Computed values

Calculations on a selenium-on-sulfur antisite ($\mathrm{Se_{S}}$) in Janus SnSeS (P3m1, trigonal) with r2SCAN+rVV10 with HSE06 band edges yield an unpaired electron count at charge +1 of 1 and an unpaired electron count at charge 0 of 0.00.

With r2SCAN with HSE06 band edges, we obtain for interstitial Ag in ZrO2 (P42/nmc) (remark: further charges may be stable) an unpaired electron count at charge +3 of 0.00, an unpaired electron count at charge +2 of 1, an unpaired electron count at charge +1 of 0.00 and an unpaired electron count at charge -1 of 0.00.

With r2SCAN with HSE06 band edges, we obtain for a boron-on-oxygen substitution ($\mathrm{B_{O}}$) in B-Ta$_{2}$O$_{5}$ (Wyck. 8f, x/a = 0.11, y/b = 0.45, z/c = 0.97) (remark: further charges may be stable) an unpaired electron count at charge +3 of 0.00, an unpaired electron count at charge 0 of 1 and an unpaired electron count at charge -2 of 1.

With r2SCAN with HSE06 band edges, we obtain for a chromium-on-arsenic substitution ($\mathrm{Cr_{As}}$) in BaAs$_{2}$O$_{6}$ (C2/c, monoclinic) (Wyck. 4e, frac. coords [0, 0.69, 0.25]) an unpaired electron count at charge +1 of 0.00, an unpaired electron count at charge 0 of 1, an unpaired electron count at charge -1 of 2, an unpaired electron count at charge -2 of 3 and an unpaired electron count at charge -3 of 4.